Computed values

Q: What does Boltzmann equation in PET-MAD, on a structure that the potential relaxed and DFT didn't give for Ca3Cd3Te2O12 [Ia-3d] (temperature: 300)?
A: The average phonon linewidth as a percentage of frequency at room temperature from a BTE calculation with a machine learning potential (MLP) is 72.6 %.